First-principles data

We ran r2SCAN shifted to the HSE06 gap on As2Li2O8Th (P21/c, no. 14) and found that its photon energy hν at the 1 per micron onset of direct absorption is 6.46 eV, its calculated energy difference ΔE (absorption onset minus band gap) is 0.21 eV, its photon energy hν at the 10 per micron onset of direct absorption is 6.90 eV, its absorption coefficient at 589 nm from direct transitions is 0.00 per μm and its theoretical maximum power conversion efficiency of a 0.5 μm thick solar cell from direct absorption is 0.0 %.
When AtF2NaO2 (Cmcm, no. 63) is calculated with r2SCAN shifted to the HSE06 gap + SOC, the photon energy hν at the 1 per micron onset of direct absorption is 4.98 eV, the calculated energy difference ΔE (absorption onset minus band gap) is 0.40 eV, the photon energy hν at the 10 per micron onset of direct absorption is 4.98 eV, the absorption coefficient at 589 nm from direct transitions is 0.00 per μm and the theoretical maximum power conversion efficiency of a 0.5 μm thick solar cell from direct absorption is 0.0 %.
We ran r2SCAN shifted to the HSE06 gap on NpO6Rb5 (C2/m, no. 12) and found that its photon energy hν at the 1 per micron onset of direct absorption is 4.29 eV, its calculated energy difference ΔE (absorption onset minus band gap) is 1.01 eV, its photon energy hν at the 10 per micron onset of direct absorption is 4.41 eV, its absorption coefficient at 589 nm from direct transitions is 0.00 per μm and its theoretical maximum power conversion efficiency of a 0.5 μm thick solar cell from direct absorption is 0.2 %.
When BrHISm (R3m, no. 160) is calculated with r2SCAN+rVV10 shifted to the HSE06 gap (remark: 4f levels left out), the photon energy hν at the 1 per micron onset of direct absorption is 4.28 eV, the calculated energy difference ΔE (absorption onset minus band gap) is 0.21 eV, the photon energy hν at the 10 per micron onset of direct absorption is 4.34 eV, the absorption coefficient at 589 nm from direct transitions is 0.00 per μm and the theoretical maximum power conversion efficiency of a 0.5 μm thick solar cell from direct absorption is 0.0 %.
When CsHfO3Rb (Cmcm, no. 63) is calculated with r2SCAN shifted to the HSE06 gap, the photon energy hν at the 1 per micron onset of direct absorption is 5.44 eV, the calculated energy difference ΔE (absorption onset minus band gap) is 0.62 eV, the photon energy hν at the 10 per micron onset of direct absorption is 6.32 eV, the absorption coefficient at 589 nm from direct transitions is 0.00 per μm and the theoretical maximum power conversion efficiency of a 0.5 μm thick solar cell from direct absorption is 0.0 %.
We ran r2SCAN+rVV10 shifted to the HSE06 gap on C6H6N2O4 (Pc) and found that its photon energy hν at the 1 per micron onset of direct absorption is 4.82 eV, its calculated energy difference ΔE (absorption onset minus band gap) is 0.08 eV, its photon energy hν at the 10 per micron onset of direct absorption is 4.82 eV, its absorption coefficient at 589 nm from direct transitions is 0.00 per μm and its theoretical maximum power conversion efficiency of a 0.5 μm thick solar cell from direct absorption is 0.0 %.
When BaY2Mo4O16 (C2/c) is calculated with r2SCAN shifted to the HSE06 gap, the photon energy hν at the 1 per micron onset of direct absorption is 4.88 eV, the calculated energy difference ΔE (absorption onset minus band gap) is 0.14 eV, the photon energy hν at the 10 per micron onset of direct absorption is 5.09 eV, the absorption coefficient at 589 nm from direct transitions is 0.00 per μm and the theoretical maximum power conversion efficiency of a 0.5 μm thick solar cell from direct absorption is 0.0 %.
When C14H12O8Zn2 (I41/a, no. 88) is calculated with r2SCAN+rVV10 shifted to the HSE06 gap, the photon energy hν at the 1 per micron onset of direct absorption is 6.18 eV, the calculated energy difference ΔE (absorption onset minus band gap) is 0.13 eV, the photon energy hν at the 10 per micron onset of direct absorption is 6.55 eV, the absorption coefficient at 589 nm from direct transitions is 0.00 per μm and the theoretical maximum power conversion efficiency of a 0.5 μm thick solar cell from direct absorption is 0.0 %.